Simulation summary

compound & symmetry & theory & minimum plasma frequency over all directions [eV] & ωp (maximum over directions) [eV] & plasma frequency ωp along a [eV] & plasma frequency along the b axis [eV] & plasma frequency ωp along c [eV] & Fermi velocity (RMS average) [10⁵ m/s] \\
\hline
CrHfTe4 & P2/m, No. 10 & r2SCAN+rVV10 & 2.45 & 3.64 & 3.16 & 3.64 & 2.46 & 5.47 \\